Crystal, Symmetry, Functional, Formation energy [eV per atom], experiment
zirconium(II) bromide, "Pmn2₁, No. 31", r2SCAN+rVV10, -1.50, ZrBr2 (phase not stated): formation enthalpy = -1.4 eV/atom (298 K)
SrSi₃N₄, "P31c, No. 159", r²SCAN, -1.14, -
La3SbSe2, P63/mmc, r2SCAN+rVV10, -2.00, -
Li₂Mg(CO₃)₂, "R-3, No. 148", r²SCAN, -2.09, -
Cu6SnWS8, F-43m, r²SCAN, -0.49, -
Rb₂FeCrBr₆, "Cc, No. 9", r2SCAN+U+rVV10, -1.35, -
NaCl-type scandium monoselenide, -, rev-vdW-DF2, -1.69, -
BaPdGe₃, "I4mm, No. 107", GGA-PBE, -0.58, -
caesium triborate, "P4₁, No. 76", r²SCAN, -2.57, -
Mg₈Zr₂As₃Se₇, "R3m, No. 160", LDA, -1.19, -
MnCoRuAs, P4/nmm, r²SCAN, -0.20, -
CaZnSi, "F-43m, No. 216", HSE, -0.25, -
HfZr₂N₃, "I4/mmm, No. 139", PW91, -2.01, -
MgZn₂BN₃, "P6₃mc, No. 186", r2SCAN+rVV10, -0.63, -
ErMoAl₄Ge₂, "R-3m, No. 166", r²SCAN, -0.24, -
ThMn₂Si₂, "I4/mmm, No. 139", r²SCAN, -0.64, -